Computed values

crystal & space group & functional & ρλ along the c-axis [10⁻¹⁶ Ω m²] \\
\hline
ZrNb2Mo3 & P4/mmm & r²SCAN & 8.973 \\
Mg2AuRh & P4/mmm & r²SCAN & 13.86 \\